Calculated properties

the WSe2/ZrSe3 vdW heterojunction was studied in r2SCAN+rVV10, where its binding energy equals 17.17 meV/Å², its spacing equals 3.534 Å and its interface dipole equals 0.003 eV.
Within r2SCAN+rVV10, the Sb2Te2Se/CdI2 vdW heterojunction is found to have a binding energy of 11.5 meV/Å², a spacing of 3.78 Å and an interface dipole of 0.0505 eV.
Within r2SCAN+rVV10, the TeO2/MoSeS vdW heterojunction is found to have a binding energy of 16.3 meV/Å², a spacing of 3.08 Å and an interface dipole of -0.100 eV.
the SiH/WS2 vdW heterojunction was studied in r2SCAN+rVV10, where its binding energy equals 9.94 meV/Å², its spacing equals 2.711 Å and its interface dipole equals -0.021 eV.
BiTeBr on WSe2 was studied in r2SCAN+rVV10 (remark: unreliable, as it has next to no gap), where its binding energy equals 12.7 meV/Å², its spacing equals 3.49 Å and its interface dipole equals 0.0580 eV.
Within r2SCAN+rVV10, HfSeS on WSeS is found to have a binding energy of 15.5 meV/Å², a spacing of 3.37 Å and an interface dipole of 0.00734 eV.
the GaS/GaGeTe vdW heterojunction was studied in r2SCAN+rVV10, where its binding energy equals 12.4 meV/Å², its spacing equals 3.75 Å and its interface dipole equals -0.0104 eV.
Within r2SCAN+rVV10, the WSi2N4/SbI3 vdW heterojunction is found to have a binding energy of 13.85 meV/Å², a spacing of 3.536 Å and an interface dipole of -0.056 eV.
Within r2SCAN+rVV10, MoSeS on WTeS is found to have a binding energy of 17.7 meV/Å², a spacing of 3.35 Å and an interface dipole of 0.0231 eV.
MoSe2 on BiTeCl was studied in r2SCAN+rVV10 (remark: unreliable, as it has next to no gap), where its binding energy equals 12.27 meV/Å², its spacing equals 3.371 Å and its interface dipole equals -0.024 eV.
the HgI2/SnS vdW heterojunction was studied in r2SCAN+rVV10, where its binding energy equals 11.99 meV/Å², its spacing equals 3.49 Å and its interface dipole equals 0.045 eV.
the BiITe/GaS vdW heterojunction was studied in r2SCAN+rVV10, where its binding energy equals 11.69 meV/Å², its spacing equals 3.607 Å and its interface dipole equals 0.028 eV.
MoSi2N4 on GeS was studied in r2SCAN+rVV10, where its binding energy equals 19.0 meV/Å², its spacing equals 3.37 Å and its interface dipole equals -0.167 eV.
Within r2SCAN+rVV10, GeI2 on HfNBr is found to have a binding energy of 11.72 meV/Å², a spacing of 3.628 Å and an interface dipole of 0.024 eV.
the MoSTe/WTeSe vdW heterojunction was studied in r2SCAN+rVV10, where its binding energy equals 17.9 meV/Å², its spacing equals 3.73 Å and its interface dipole equals -0.0908 eV.
Within r2SCAN+rVV10, the HfSe2/HfSeS vdW heterojunction is found to have a binding energy of 13.64 meV/Å², a spacing of 3.383 Å and an interface dipole of 0.006 eV.